First-principles data

formula & symmetry & method & result \\
\hline
ErOsSi & P4/nmm, No. 129 & r²SCAN & unit cell volume 113.4 Å³; number of atoms in the cell 6; volume per atom 18.90 Å³ \\
Ag3Sb & I4/mmm, No. 139 & GGA-PBEsol & unit cell volume (24 atoms) 466.3 Å³ \\
Mg2SiGeAs4 & I-4, No. 82 & GGA-PBEsol & conventional cell volume 384.2 Å³; number of formula units Z 2 \\
GaAlAs2 & P4/mmm, No. 123 & GGA-PBEsol & cell volume 73.71 Å³; number of formula units Z 1 \\
YPb2SbO6 & C2/m, No. 12 & GGA-PBEsol & unit cell volume 284.2 Å³; number of formula units Z 2 \\
LiBaGaP2 & I-4m2, No. 119 & GGA-PBEsol & unit-cell volume (10 atoms) 206.3 Å³ \\
HfZr3O8 & P-4m2, No. 115 & GGA-PBEsol & cell volume V 132.2 Å³; number of formula units Z 1 \\
HgZn4STe4 & I-4, No. 82 & GGA-PBEsol & unit cell volume (20 atoms) 540.2 Å³; volume per atom 27.01 Å³ \\
cubic dirubidium telluride & - & PBEsol+D3 & unit-cell volume (12 atoms) 583.3 Å³; volume per atom 48.61 Å³ \\
InAl5P6 & P3m1 & rev-vdW-DF2 & unit-cell volume (Z = 1) 260.3 Å³ \\
InGaAsSb & P3m1 & GGA-PBEsol & unit-cell volume 114.1 Å³; number of atoms in the cell 4 \\
YAu2As2 & P-3m1 & r²SCAN & conventional cell volume 107.6 Å³; number of formula units Z 1 \\
Ga2Al2BiAs3 & Fmm2 & GGA-PBEsol & conventional cell volume 797.7 Å³; number of formula units Z 4; volume per atom 24.93 Å³ \\
Mg3STe2 & P-3m1 & GGA-PBEsol & unit-cell volume 137.1 Å³; number of formula units Z 1 \\
PdNi2 & P-3m1, No. 164 & EAM (force field) & cell volume 37.45 Å³; number of formula units Z 1; volume per atom 12.48 Å³ \\
LaGaO3 & Imma & GGA-PBEsol & volume of the conventional unit cell (Z = 4) 234.1 Å³; volume per atom 11.71 Å³ \\
AlP (aluminum monophosphide) & P-6m2, No. 187 & PET-OMat-S (machine-learned potential) & unit cell volume (Z = 1) 33.62 Å³ \\
MoGeSi & I4mm, No. 107 & GGA-PBE & cell volume 86.83 Å³; number of atoms in the cell 6; volume per atom 14.47 Å³ \\
ZrGe2Si3N8 & R-3m & GGA-PBEsol & unit cell volume (hexagonal axes) 409.5 Å³; number of formula units Z 3 \\
Au2BiCl & R3m, No. 160 & r²SCAN & unit cell volume (hexagonal axes, Z = 3) 331.4 Å³ \\
Sr3Hf2SnO9 & P4/mmm, No. 123 & SevenNet-l3i5 (machine-learned potential) & volume of the conventional unit cell (Z = 1) 211.6 Å³; volume per atom 14.10 Å³ \\
SeO2 & Pm & r2SCAN+rVV10 & unit cell volume 93.90 Å³; number of formula units Z 2; volume per atom 15.65 Å³ \\
Mg2HgZnTe4 & Pmm2, No. 25 & MACE-MPA-0 (machine-learned potential) & conventional cell volume (8 atoms) 272.5 Å³ \\
YCu2 & Imma & r²SCAN & volume of the conventional unit cell 211.8 Å³; number of formula units Z 4; volume per atom 17.65 Å³ \\
Ca2La2Ru & P4/mmm, No. 123 & r2SCAN+rVV10 & unit cell volume (Z = 1) 177.4 Å³; volume per atom 35.48 Å³ \\
Ba3Mn2O8 (barium hypomanganate) & R-3m, No. 166 & PET-OMat-S (machine-learned potential) & unit cell volume (hexagonal axes, 39 atoms) 633.8 Å³ \\
TiNiGa & P-62m, No. 189 & r²SCAN & unit cell volume 122.6 Å³; number of atoms in the cell 9 \\
CaEu2La3Zn3In3 & Imm2, No. 44 & HSE12s & volume of the conventional unit cell (24 atoms) 715.6 Å³; volume per atom 29.82 Å³ \\
Cs3IBr2 & P-6m2, No. 187 & PET-MAD-S 1.6 (machine-learned potential) & volume of the unit cell 309.3 Å³; number of formula units Z 1 \\
AlMoO3(PO4) & P21, No. 4 & r2SCAN+rVV10 & unit cell volume 276.8 Å³; number of formula units Z 2 \\
BaAu2 & I41/amd, No. 141 & r²SCAN & unit-cell volume (12 atoms) 349.2 Å³ \\
MgHgZn2Se4 & I-42m, No. 121 & SevenNet-0 (machine-learned potential) & unit cell volume 419.5 Å³; number of formula units Z 2 \\